First-principles data

Ti$_{8}$GeSb$_{2}$ (C2/m, No. 12) | DFT-r2SCAN | total magnetic moment per atom 0.09 Bohr magnetons per atom
Ca$_{3}$Ga$_{3}$Si$_{2}$SbO$_{14}$ (P321, No. 150), -1.5% (0001) biaxial strain | DFT-HSE06 | electron effective mass m* 0.45 m₀
TlTbP$_{2}$Se$_{6}$ (P2$_{1}$, No. 4) | DFT-r2SCAN (remark: signs depend on the cell's orientation) | nonlinear optical coefficient d$_{22}$ 39.5 pm/V | nonlinear optical coefficient d$_{23}$ 11.0 pm/V | nonlinear optical coefficient d$_{16}$ 3.69 pm/V | nonlinear optical coefficient d$_{14}$ -1.97 pm/V
SrZrO$_{3}$ (SZO) (Pnma, No. 62) | DFT-HSE06 | calculated band-gap energy 5.31 eV
monoclinic copper germanium sulfide, $\mathrm{Cu_{Ge}}$ | DFT-HSE06 (remark: further charges may be stable) | ε(-/2-) − E$_{v}$ 0.88 eV | E$_{c}$ − ε(-/2-) 0.31 eV
FeC$_{6}$H$_{2}$O$_{4}$N$_{2}$·2H$_{2}$O (P$\bar{1}$, No. 2) | r2SCAN+rVV10 | Fe rms displacement from equilibrium along a, ⟨u_a²⟩^(1/2), at 298 K 0.132 Å | root-mean-square displacement of iron atoms along b at 298 K 0.118 Å | root mean square atomic displacement (Fe, ∥ c, 298 K) 0.090 Å | C rms displacement from equilibrium along a, ⟨u_a²⟩^(1/2), at 298 K 0.122 Å | root-mean-square displacement of carbon atoms along b at 298 K 0.107 Å | root mean square atomic displacement (C, ∥ c, 298 K) 0.092 Å
wadsleyite (magnesium orthosilicate) (Imma, No. 74), $\mathrm{P_{Si}}$ | r2SCAN with HSE06 band edges | ε(+/-) − E$_{v}$ 4.90 eV | E$_{c}$ − ε(+/-) 1.73 eV
Hf5Al2N3 (R-3m) | SOGGA (remark: doubtful: it includes the strain energy of another functional's geometry) | ΔE$_{f}$ -1.36 eV per atom
Li$_{2}$BaCl$_{4}$ (I$\bar{4}$2d, No. 122) | DFT-HSE06 | calculated lowest direct bandgap 6.93 eV | calculated E$_{g}$^SOC 6.91 eV
W2Ta2C3 (C2/m) | PET-OMat-S (machine-learned potential) | average volume per atom 12.0 A^3/atom
Gd$_{3}$Si$_{2}$S$_{8}$Cl (C2/c, No. 15) | DFT-r2SCAN | average volume per atom 22.4 A^3/atom
Cu$_{2}$InRuO$_{6}$ (P$\bar{1}$, No. 2) | DFT-r2SCAN | elastic stiffness constant C$_{45}$ -7.9 GPa | elastic stiffness constant C$_{46}$ -15.3 GPa | elastic stiffness constant C$_{56}$ -0.4 GPa
Hf2TiGa (P4/mmm) | DFT-r2SCAN | CIE 1976 lightness 82 | CIE 1976 a* coordinate -1 | yellowness (b*) 7 | CIELAB chroma C* 7
ScPd$_{3}$ (110)/SrF$_{2}$ (110) | r2SCAN+rVV10 (remark: this method failed a lab check: work of separation) | ideal work of separation 1.40 J/m2
MnNi$_{4}$Si (C2/m, No. 12) | DFT-r2SCAN | Mn-site V$_{zz}$ -2.34 ×10²¹ V/m² | EFG asymmetry (Mn) 0.53 | absolute value of the nuclear quadrupole coupling constant of manganese 18.7 MHz | highest zero-field quadrupole resonance frequency of the Mn nuclei 5.35 MHz | Si-site V$_{zz}$ -0.52 ×10²¹ V/m² | EFG asymmetry (Si) 0.17
La6Ru2Zn (C2/m) | DFT-r2SCAN | CIE 1976 lightness 81 | CIE 1976 a* coordinate 0.00 | yellowness (b*) 0.00 | CIELAB chroma C* 0.00
KCeMo$_{2}$O$_{8}$ (P$\bar{3}$m1, No. 164) | r2SCAN+U | shortest Mo–O bond length 1.72 Å | shortest Ce–O bond length 2.37 Å | shortest K–O bond length 2.87 Å
PbTiO$_{3}$ (PTO) (P2$_{1}$/m, No. 11) | DFT-r2SCAN | vibrational Helmholtz energy A$_{vib}$ at 50 K 59 meV atom⁻¹ | vibrational Helmholtz energy A$_{vib}$ at 100 K 56 meV atom⁻¹ | vibrational Helmholtz energy A$_{vib}$ at 200 K 42 meV atom⁻¹ | vibrational Helmholtz energy A$_{vib}$ at 298 K 21 meV atom⁻¹ | vibrational Helmholtz energy A$_{vib}$ at 600 K -83 meV atom⁻¹ | vibrational Helmholtz energy A$_{vib}$ at 1000 K -276 meV atom⁻¹
LaYO2H2 (P-4m2) | DFT-r2SCAN | ε(0) 16.5
BaAg$_{6}$Bi$_{2}$ (P4/mmm, No. 123) | r2SCAN+rVV10 | position of the reflectivity dip 670 nm | reflectivity at the bottom of the spectral dip 45 %
Tl₂Rh₂US₆ (C2/m) | r2SCAN shifted to the HSE06 gap | refractive index in the long-wavelength limit 3.27 | high-frequency dielectric constant 10.7 | n(589 nm) 3.33 | optical anisotropy Δn in the long-wavelength limit 0.220 | Δn(589 nm) 0.420 | optical absorption edge at 1 μm⁻¹ (direct transitions only) 1.36 eV
C$_{22}$H$_{36}$CuN$_{6}$O$_{12}$ (P$\bar{1}$, No. 2) | DFT-HSE06 | magnitude of the largest Cu magnetic moment within atomic spheres 0.77 Bohr magnetons
Fr$_{2}$RbH$_{3}$ (I4/mmm, No. 139) | DFT-PBEsol | lowest zone-centre optic mode frequency (negative when imaginary) 24.60 cm^-1 | direction-averaged optical dielectric constant 3.558 | directionally averaged long-wavelength refractive index 1.886 | birefringence (n$_{e}$ − n$_{o}$) -0.019
LaYRu$_{2}$Ge$_{2}$Si$_{4}$ (Amm2, No. 38) | SevenNet-l3i5 (machine-learned potential) | lowest zone-centre optic mode frequency (negative when imaginary) 49.05 cm^-1
CaBiSbO$_{6}$ (P$\bar{3}$1c, No. 163), calculated at 300 K | DFT-r2SCAN | median v$_{g}$ of heat-carrying phonons along the κ$_{max}$ direction 2.4 km/s | median relaxation time τ of the heat carriers in the direction of maximum thermal conductivity 15 ps
TlCdPS$_{4}$ (P2$_{1}$/m, No. 11) | r2SCAN+rVV10 shifted to the HSE06 gap | refractive index in the long-wavelength limit 2.51 | high-frequency dielectric constant 6.31 | n(589 nm) 2.68 | optical anisotropy Δn in the long-wavelength limit 0.115 | Δn(589 nm) 0.143 | optical absorption edge at 1 μm⁻¹ (direct transitions only) 2.89 eV
Mg$_{5}$CdO$_{6}$ (C2/m, No. 12), $\mathrm{Li_{Cd}}$ | r2SCAN with HSE06 band edges (remark: further charges may be stable) | zero-phonon line energy E$_{ZPL}$ for capture of an electron by the defect with charge 0 3.91 eV | lattice reorganization energy λ (e⁻ capture, initial q = 0) 1.23 eV | average phonon energy for electron capture in charge state 0 64 meV | lower bound on the HR factor for electron capture at charge 0 19.3 | classical electron capture barrier for charge state 0 1.45 eV | PL peak position for radiative electron capture by the 0 charge state 2.67 eV
TaFe$_{3}$ (Fm$\bar{3}$m, No. 225) | PET-OMat-S (machine-learned potential) | Debye temperature Θ$_{D}$ from the average sound velocity 352.0 K
Sc$_{5}$TeSe$_{4}$ (Immm, No. 71) | DFT-r2SCAN | per cent change in a-axis length for a unit-cell volume change of 1 per cent 0.33 | percent change in lattice parameter b per 1% change in volume 0.35 | per cent change in c-axis length for a unit-cell volume change of 1 per cent 0.32
C14 MgCo2 (P63/mmc), (10-10) surface, ending in Mg2Co over 2 Co | DFT-r2SCAN | vertical relaxation of surface magnesium (negative towards the centre of the slab) 0.01 Å | vertical relaxation of surface cobalt (negative towards the centre of the slab) -0.15 Å
Li2Si3O7 (Pbcm), (001) surface | DFT-r2SCAN | surface ionization potential 6.72 eV
KZnGaF$_{6}$ (Imma, No. 74) | DFT-r2SCAN | n-type DOS effective mass 0.52 m₀ | N$_{c}$ at 300 K 9.4e+18 cm^-3 | energy difference between the first and second conduction bands 3.58 eV | m$_{h}$ 2.4 m₀ | m$_{h}$* (DOS) 2.9 m₀ | valence band effective density of states N$_{v}$ at 300 K 1.2e+20 cm^-3